DFT results

DFT-r2SCAN run on ordered TiRhSb0.5As0.5 in Pm finished: rate of change of the band gap with pressure = 3.3 meV/GPa, calculated derivative of the band gap with respect to ln V = -0.53 eV, calculated volume deformation potential of the minimum direct band gap = -0.54 eV, bulk modulus = 161 GPa
DFT-r2SCAN run on Ca5P4 in Cmce finished: rate of change of the band gap with pressure = -32.4 meV/GPa, calculated derivative of the band gap with respect to ln V = 1.80 eV, calculated volume deformation potential of the minimum direct band gap = 1.36 eV, bulk modulus = 55.4 GPa
DFT-r2SCAN run on BaRh2Ge4S6 in Pbca finished: rate of change of the band gap with pressure = 27.2 meV/GPa, calculated derivative of the band gap with respect to ln V = -2.16 eV, calculated volume deformation potential of the minimum direct band gap = -2.16 eV, bulk modulus = 79.6 GPa
r2SCAN+U run on Na2Mn(SO4)2 in C2/c finished: rate of change of the band gap with pressure = 60.4 meV/GPa, calculated derivative of the band gap with respect to ln V = -2.66 eV, calculated volume deformation potential of the minimum direct band gap = -2.60 eV, volume scaling exponent of the magnetic moment = 0.01, bulk modulus = 44.0 GPa
r2SCAN+rVV10 run on C12H14O2 in P-1 finished: rate of change of the band gap with pressure = -102 meV/GPa, calculated derivative of the band gap with respect to ln V = 1.20 eV, calculated volume deformation potential of the minimum direct band gap = 1.16 eV, bulk modulus = 11.8 GPa
r2SCAN+rVV10 run on CsBrF in I4/mmm finished: rate of change of the band gap with pressure = 21.6 meV/GPa, calculated derivative of the band gap with respect to ln V = -0.49 eV, calculated volume deformation potential of the minimum direct band gap = -0.67 eV, bulk modulus = 22.5 GPa
DFT-r2SCAN run on Bi2Pd3O8 in C2/m finished: rate of change of the band gap with pressure = -22.0 meV/GPa, calculated derivative of the band gap with respect to ln V = 2.93 eV, calculated volume deformation potential of the minimum direct band gap = 0.97 eV, volume scaling exponent of the magnetic moment = 0.20, bulk modulus = 133 GPa
r2SCAN+rVV10 run on β-Al2Te3 finished: rate of change of the band gap with pressure = -117 meV/GPa, calculated derivative of the band gap with respect to ln V = 2.01 eV, calculated volume deformation potential of the minimum direct band gap = 2.64 eV, bulk modulus = 17.1 GPa